DFT results

[r²SCAN+rVV10] Br2 Co1 Pt1 S2 in P-3m1 (remark: the magnetic order is undecided): largest atomic moment = 2.56 μB, magnetisation = 0.27 T, lead of parallel spins over the best other order = 0.0 meV per magnetic atom
[GGA-PBE] As8 Fe2 Th9 in R-3m: largest atomic moment = 1.17 μB, magnetisation = 0.04 T, size of the spin polarisation at Fermi level = 7 %, lead of parallel spins over the best other order = 2 meV per magnetic atom